First-principles data

Compound, Space group, Case, Functional, Unrelaxed formation energy [eV], Change of net moment [μB]
Y₂Cr₂C₃ (yttrium chromium carbide), C2/m, "neutral yttrium monovacancy, Y-rich chemical potentials", r2SCAN, 4.65, 2.7
Y₄C₇ (yttrium carbide), P2₁/c, "neutral yttrium monovacancy, 4e site (0.13, 0.2, 0.79), under Y-rich conditions", r2SCAN, 7.27, 0.9